La2Pd2In3 (space group C2/m) | DFT-r2SCAN | interband ε2 at 3 eV: 10 | interband ε2 at 5 eV: 7.6
thallium scandium sulfide (TlScS2) (space group P63/mmc), free carriers (electrons) | HSE06+SOC | Seebeck coefficient at 600 K and a carrier concentration of 1e+18 cm⁻³: -720 μV K⁻¹ | Seebeck coefficient at 600 K and a carrier concentration of 1e+19 cm⁻³: -522 μV K⁻¹ | Seebeck coefficient at 600 K and a carrier concentration of 1e+20 cm⁻³: -325 μV K⁻¹ | Seebeck coefficient at 600 K and a carrier concentration of 1e+21 cm⁻³: -136 μV K⁻¹
platinum boride (Pt4B) (space group P4/nmm) | DFT-r2SCAN | interband ε2 at 3 eV: 12 | interband ε2 at 5 eV: 8.4
B6C3Nb7 (space group Cmmm) | DFT-r2SCAN (remark: metallic, and in good metals electrons carry most of the heat) | Pugh's ratio B/G: 1.38 | longitudinal sound velocity: 8.86 km s⁻¹ | transverse elastic wave velocity vt: 5.38 km s⁻¹ | average speed of sound: 5.94 km s⁻¹ | Debye temperature θD: 807 K | κph,min: 2.3 W m-1 K-1
S2Se2UZr (space group Pmn21) | r2SCAN+SOC | average DOS within approximately ±0.4 eV of the Fermi level: 0.387 states/eV per atom | maximum spin magnetic moment on a single atom: 1.972 μ_B | largest single-atom μ_orb (magnitude): 1.137 μ_B
aluminum arsenide (AlAs), (Te_As + v_Al) complex | DFT-r2SCAN (remark: v_Al can rearrange into a lower defect) | association energy (Te_As¹⁺ + v_Al⁰ ⇌ (Te_As-v_Al)¹⁺, energy cost of separating the pair): 0.73 eV | association energy (Te_As¹⁺ + v_Al¹⁻ ⇌ (Te_As-v_Al)⁰, energy cost of separating the pair): 1.19 eV | association energy (Te_As¹⁺ + v_Al²⁻ ⇌ (Te_As-v_Al)¹⁻, energy cost of separating the pair): 1.49 eV | association energy (Te_As¹⁺ + v_Al³⁻ ⇌ (Te_As-v_Al)²⁻, energy cost of separating the pair): 1.79 eV
Ba2Fe2NP2 (space group C2/m) | DFT-r2SCAN | magnetization M: 0.00 Bohr magnetons per atom
ISSc (space group Pmmn) | DFT-HSE06 | b-axis length: 5.066 Å | length of lattice vector c: 9.919 Å
ordered CdTe0.75Se0.25 (space group Pmm2), v_Cd defect, 1a site at (0, 0, 0) | DFT-HSE06 (remark: further charges may be stable) | (2+/0) defect level below the bottom of the conduction band: 1.15 eV | (0/2-) defect level above the top of the valence band: 0.64 eV | (0/2-) defect level below the bottom of the conduction band: 0.76 eV
rubidium ytterbium oxide (RbYbO2) (space group R-3m) | r2SCAN and HSE06 | electronic dielectric constant: 3.38 | ionic contribution to the dielectric constant: 9.31 | real part of the refractive index: 1.84 | refractive index anisotropy (Δn): 0.093 | reflectivity below the band gap: 0.087 | electronic contribution to the polarizability: 6.94 Å³ per formula unit
intermetallic Sc2PdCuGa4 (space group Amm2) | DFT-r2SCAN | Vzz at the Pd nucleus: 4.36 ×10²¹ V/m² | EFG asymmetry (Pd): 0.51 | absolute value of the nuclear quadrupole coupling constant of palladium: 69.5 MHz | highest pure quadrupole resonance frequency of palladium: 19.9 MHz | Vzz at the Cu nucleus: 1.89 ×10²¹ V/m² | EFG asymmetry (Cu): 0.08
Pd2BiTe (space group P-6m2) | r2SCAN+rVV10 | magnetization M: 0.00 Bohr magnetons per atom